Simulation summary

PBEsol+DMFT run on MoNi5 (space group Cmmm) finished: electronic heat capacity coefficient γ = 14.442 mJ/(mol K²)